First-principles data

formula, symmetry, case, method, remark, result
ScVPt₆, Fm-3m, -, r2SCAN, -, net spin moment 0.1 Bohr magnetons per atom
CrPd₅Au₂, I4/mmm, -, r2SCAN, -, interband ε_2 at 3 eV 12; interband ε_2 at 5 eV 6.1
Zr₂VMnGe₂, P-4m2, "Fe_Mn defect, substitution level 1/4", SevenNet-l3i5 (machine-learned potential), -, substitution energy E_sub 0.0 eV
LiCo₂Ge(111) surface, Fm-3m, terminated by half a layer of Li over Co, r2SCAN, -, mean in-plane tensile surface stress -1.7 N/m
La₁₆Al₁₃, P-62m, -, r2SCAN, -, La 5d partial density of states at the Fermi level per eV per La atom 0.88; La 4f partial density of states at the Fermi level per eV per La atom 0.091; Al 3p partial density of states at the Fermi level per eV per Al atom 0.25
Pd₅Bi₄, I4/m, -, r2SCAN, -, interband ε_2 at 3 eV 11; interband ε_2 at 5 eV 5.2
Tl₅BiS₄, C2/m, -, r2SCAN+rVV10, -, elastic constant C46 -5.7 GPa
Ti₂MnRh₃, P4/mmm, -, r2SCAN, -, magnetisation μ_0M 0.66 T; spin polarisation at the Fermi level 1 %
non-crystalline SiSe (atomic ratio Si:Se = 9:91), -, -, r2SCAN+rVV10, a learned potential made the glass, phonon heat capacity C_v(500 K) in the harmonic approximation 0.327 J/g·K; phonon heat capacity C_v(600 K) in the harmonic approximation 0.330 J/g·K
Ag₂MgInTe₄, I-4, -, r2SCAN+rVV10, -, wavelength at the reflectance minimum 420 nm; reflectance at the dip 21 %
Mg₂HfZr, P4mm, -, r2SCAN, "metallic, and in good metals electrons carry most of the heat", Pugh's ratio B/G 1.84; longitudinal speed of sound 4.24 km/s; transverse sound velocity 2.38 km/s; average sound speed v_avg 2.65 km/s; Debye temperature (Θ_D) 279 K; minimum phonon thermal conductivity 0.62 W/(m·K)
ZrIrSi, Pnma, -, r2SCAN, -, phonon cutoff energy 52 meV